Crystal & Symmetry & System & Functional & Result \\
\hline
GaSe2 & No. 2 & - & r2SCAN+rVV10 & Bader volume averaged over Ga sites 14.5 Å³; Bader volume averaged over Se sites 31.6 Å³ \\
Rb2IrO2F4 & C2/m & S substituting for O, 1 in 8 & DFT-r2SCAN & net μ_spin per cell 4 Bohr magnetons; maximum site-projected spin moment 0.456 Bohr magnetons \\
RaCoF4 & No. 4 & - & r2SCAN+U & Co–F nearest-neighbor distance 1.98 Å; Ra–F nearest-neighbor distance 2.71 Å \\
Zr5Si3B & P63/mcm & - & DFT-r2SCAN & L* 76; CIELAB a* -2; CIE b* 0.00; CIELAB chroma C* 2 \\